r²SCAN+rVV10 predicts that Cs$_2$SnAs$_2$ (Ibam, #72) has a calculated least direct gap with spin-orbit coupling of 1.62 eV. r²SCAN+rVV10 predicts that KTlSnBr$_6$ (P$\bar{3}$1c, #163) has a calculated least direct gap with spin-orbit coupling of 2.02 eV. r2SCAN predicts that TlTiF$_5$ (Imma, #74) has a calculated least direct gap with spin-orbit coupling of 3.33 eV. r²SCAN+rVV10 predicts that La6IrCl11 (C2/m, #12) has a calculated least direct gap with spin-orbit coupling of 0.89 eV. r²SCAN+rVV10 predicts that KSbH$_2$Br$_8$ (P$\bar{1}$, #2) has a calculated least direct gap with spin-orbit coupling of 1.24 eV. r²SCAN+rVV10 gives KPbCuCl$_4$ (P2$_1$/m, #11) a calculated least direct gap with spin-orbit coupling of 2.18 eV. r2SCAN predicts that Y2(CN2)NI (Cmmm) has a calculated least direct gap with spin-orbit coupling of 2.71 eV. r²SCAN+rVV10 gives Sr$_3$Pb$_2$SnSe$_6$ (C2/m, #12) a calculated least direct gap with spin-orbit coupling of 1.27 eV. r²SCAN+rVV10 predicts that I2Cl (C2) has a calculated least direct gap with spin-orbit coupling of 1.59 eV. r2SCAN predicts that Li$_2$InSbS$_4$ (P2/m, #10) has a calculated least direct gap with spin-orbit coupling of 1.71 eV. r²SCAN+rVV10 predicts that Rb$_2$AgSbS$_4$ (P2$_1$/c, #14) has a calculated least direct gap with spin-orbit coupling of 1.85 eV.